DFT results

formula & symmetry & functional & cell volume (Z = 2) [Å³] \\
\hline
monoclinic PtZnLa$_2$O$_6$ & C2/m & PBEsol & 247.9 \\